First-principles data

Compound, Space group, Case, Theory, Remark, Result
CdHf, P4/nmm, -, DFT-r2SCAN, -, orbital-resolved DOS at EF for Hf 5d (eV⁻¹ per Hf atom) 0.67; orbital-resolved DOS at EF for Cd 4d (eV⁻¹ per Cd atom) 0.006
ScAu6In, C2/m, -, DFT-r2SCAN, -, reflectance (λ = 450 nm) 59 %; reflectance (λ = 550 nm) 64 %; reflectance (λ = 633 nm) 67 %; reflectance (λ = 650 nm) 67 %
PtNa2S2, Cmc2_1, -, DFT-PBEsol, -, low-frequency dielectric constant 11.7
PtPdBa2Te2, Pc, -, HISS, -, volume per atom 29.1 A^3/atom
ScCuBaTe3, Cmcm, -, HSE06 with spin–orbit coupling, -, Seebeck coefficient Sc of the undoped material at 300 K 584 μV K⁻¹; Seebeck coefficient Sc of the undoped material at 600 K 319 μV K⁻¹; Seebeck coefficient Sc of the undoped material at 900 K 248 μV K⁻¹
LaPd4Cu, Cmmm, -, DFT-r2SCAN, "metallic, and in good metals electrons carry most of the heat", B/G 3.00; longitudinal elastic wave velocity (vl) 4.46 km/s; transverse elastic wave velocity vt 2.14 km/s; vm 2.41 km/s; Debye temperature TD 275 K; minimum lattice thermal conductivity κ_min 0.71 W/mK
InCu, C2/m, -, DFT-r2SCAN, -, average Bader volume per Cu atom 14.3 Å3; average Bader volume per In atom 20.2 Å3
C15H14BrN, Cc, -, r2SCAN+rVV10, -, C–H nearest-neighbor distance 1.08 angstrom; C–N nearest-neighbor distance 1.28 angstrom; shortest C–C distance 1.38 angstrom; C–Br nearest-neighbor distance 1.90 angstrom
CeCs2Cl6, Fm-3m, -, DFT-r2SCAN, without LO-TO splitting, top zone-centre optical mode 287 cm⁻¹
SnRuLa, Pnma, -, DFT-r2SCAN, -, volume per atom 23.3 A^3/atom
RuHg2KCl8, P-1, -, r2SCAN+rVV10, -, mh* (2° from a*) 1.9 m_0; hole effective mass at 9° from the c axis 30 m_0
Sn5SrBa4O15, P4/mmm, 119Sn Mössbauer spectrum, DFT-r2SCAN, -, ⟨δ⟩ relative to CaSnO3 or SnO2 0.00 mm/s
ScAl3, R-3m, "neutral Al vacancy, site 18h at 0.16 0.84 0.56, Al-rich", DFT-r2SCAN, -, E_f (unrelaxed) 1.59 eV; Δμ_tot 0.0 μ_B
Co7Hf4Ge6, Im-3m, -, DFT-r2SCAN, -, "volume dependence of the magnetic moment, ∂ln m/∂ln V 4.05; bulk modulus 174 GPa"
FeNi2Au, R-3m, -, optPBE-vdW, -, volume per atom 13.4 A^3/atom
Ba2Ni3Ga5, Ibam, -, DFT-r2SCAN, -, real permittivity ε′ at 633 nm -4.5; Im(ε) at 633 nm 14
ternary skutterudite Ge3Ir2S3, R-3, "As on S's site, site 18f at 0.05 0.6 0.1, in the growth that favours it most", r2SCAN with HSE06 band edges, -, E_form (EF at midgap) -0.28 eV
Co5Fe11, P4/mmm, -, DFT-r2SCAN, -, average Fe Bader charge 0.12 e; average Co Bader charge -0.26 e
Sn6SiO8, F-43m, electrons, HSE06 with spin–orbit coupling, -, thermopower S with 1e+18 carriers/cm³ at 300 K -516 μV K⁻¹; thermopower S with 1e+19 carriers/cm³ at 300 K -320 μV K⁻¹; thermopower S with 1e+20 carriers/cm³ at 300 K -141 μV K⁻¹; thermopower S with 1e+21 carriers/cm³ at 300 K -37 μV K⁻¹
Nb15Hf, Pm-3m, -, DFT-r2SCAN, -, G 23.1 GPa; Young's modulus of elasticity 66.4 GPa; Poisson ratio 0.43; mass per unit volume 8.93 g/cc; bulk modulus 168 GPa; universal anisotropic index 3.0
Ca2LaRh, Cmcm, -, DFT-r2SCAN, -, "ε″ (interband, 0.5 eV) 52; ε″ (interband, 0.75 eV) 35; ε″ (interband, 1 eV) 39; ε″ (interband, 1.25 eV) 29; ε″ (interband, 1.5 eV) 16; ε″ (interband, 2 eV) 15"
NiNaCs2Cl6, P-3m1, -, r2SCAN+U+rVV10, -, Ni local moment 1.37 μ_B; Cl local moment -0.05 μ_B
Ta2O5, C2/m, -, DFT-r2SCAN, -, slope of Eg versus pressure -110 meV/GPa; calculated change in band gap per unit volumetric strain 1.94 eV; calculated volume deformation potential of the minimum direct band gap 2.03 eV; bulk modulus 17.7 GPa
Hf12.5La9.1Si9.1Ti4.2O65.2 glass, -, -, r2SCAN+rVV10, a learned potential made the glass, "cv (harmonic, 500 K) 0.434 J g⁻¹ K⁻¹; cv (harmonic, 600 K) 0.451 J g⁻¹ K⁻¹"
SeO2, Pmc21, +1.5% biaxial strain in the (100) plane, MACE-MPA-0+D3(BJ) (machine-learned potential), -, elastic strain energy 0.926 meV per atom; direction-averaged in-plane stress σip (positive for tension) 0.637 GPa
Ni4ScP3, Pnma, "wavelength: 633, thickness: 10", "r2SCAN, from the optical spectrum", -, plasma frequency of the Drude term 2.19 eV
Cu2ZrTe3, C2/m, "(001) surface, 21.4 Å film", DFT-PBEsol, -, work function φ 4.21 eV
C10H7ClN4, P-1, -, DFT-HSE06, -, calculated Eg^dir 3.98 eV; calculated band gap with SOC 3.98 eV
F-43m GaP(110) on Pbam Ca2SnO4(101), -, -, r2SCAN+rVV10, -, work of separation W_sep 1.01 J m⁻²; shortest interatomic distance across the interface 1.89 angstrom; interfacial dipole energy 1.62 eV
Rb3CdB5O10, P21/c, -, DFT-r2SCAN, -, elastic modulus c11 44.6 GPa; elastic modulus c12 23.3 GPa; elastic modulus c13 29.0 GPa; elastic modulus c22 36.7 GPa; elastic modulus c23 25.2 GPa; elastic modulus c33 53.1 GPa
Be2Zn3SSe4, R3m, -, DFT-PBEsol, -, hole effective mass (harmonic mean over directions) 0.378 m_0; G_Hill 36.51 GPa; Hill-averaged Young's modulus 93.79 GPa; c11 125.4 GPa; c12 46.65 GPa
Ga2Pd2Sm, I4/mmm, -, DFT-r2SCAN, -, "resistivity temperature coefficient α at 300 K 0.35 % per K; resistivity ρ at T = 77 K 4.9 μΩ·cm; ρ_wire (8 nm, 300 K, best of three axes) 33 μΩ·cm; electronic mean free path λ at T = 300 K weighted by contribution to the current 4.7 nm; τ_Drude (300 K) 6.7 fs; electronic thermal conductivity from the Wiedemann–Franz law at 300 K 30 W/mK"